Calculated properties

We ran r2SCAN meta-GGA on corundum-type V2O3 (R-3c) and found that its cell volume V (hexagonal axes) is 299.1 Å³, its number of formula units Z is 6 and its volume per atom is 9.970 Å³. When LaTaO4 (P2/c) is calculated with HSE06 hybrid DFT, the unit cell volume (Z = 2) is 165.0 Å³ and the volume per atom is 13.75 Å³.